{"compound": "orthorhombic ordered Cu₃In₀.₅Ga₀.₅", "space_group": "Pmm2", "method": "DFT-r2SCAN", "L*": 85, "CIE 1976 a* coordinate": 12, "b* coordinate in CIELAB colour space": 28, "metric chroma C*ab": 30}
{"compound": "monoclinic Zr₈Co₂Ru", "space_group": "C2/m", "method": "DFT-r2SCAN", "L*": 80, "CIE 1976 a* coordinate": 0.00, "b* coordinate in CIELAB colour space": 1, "metric chroma C*ab": 1}